DFT results

- Hf2TiN3(001) surface (Immm), film 18.7 angstroms in thickness: vdW-DF2 work function 3.30 eV